Computed values

crystal & symmetry & method & formation energy [eV per atom] & lab value \\
\hline
Pd5As3 & Pbam & r2SCAN+rVV10 & -0.3 & - \\
LiBi2 & Pnnm & DFT-r2SCAN & -0.1 & - \\
ordered Ba0.2Ca0.8Se & C2/m & r2SCAN+rVV10 & -2.3 & - \\
Ba3Cu2O5 & Immm & r2SCAN+U & -2.1 & - \\
rucklidgeite (PbBi2Te4) & - & r2SCAN+rVV10 & -0.3 & formation enthalpy = -168.5 kJ/mol (298 K) \\
Mo3Fe3C & Fd-3m & DFT-r2SCAN & 0.0 & - \\
Dy3Ni6Si2 & Im-3m & DFT-r2SCAN & -0.7 & - \\
Ca3Os4Ge4 & I-43m & DFT-r2SCAN & -0.3 & - \\
LiScTe2 & P-3m1 & PET-OMAD-S (machine-learned potential) & -1.2 & - \\
Na2BaMg(PO4)2 & P-3 & DFT-r2SCAN & -2.8 & - \\
Cs2Cu2US4 & C2/m & r2SCAN+rVV10 & -1.3 & - \\
Co2Sb3 & R-3c & DFT-r2SCAN & 0.0 & - \\